FeVO$_4$ (C2/m, #12) by derived from Berry phases for the Born charges (r2SCAN+U) => max. principal BEC of V 7.73 e